Simulation summary

With DFT (r2SCAN), we obtain for rhombohedral ZnIrNiBa [No. 160] a color coordinate L* of 74, an a* of 3, a CIE 1976 b* coordinate of -1 and a C* (CIELAB color) of 3. With DFT (r2SCAN), we obtain for tetragonal Ni8Si [No. 139] a color coordinate L* of 85, an a* of -1, a CIE 1976 b* coordinate of 3 and a C* (CIELAB color) of 3.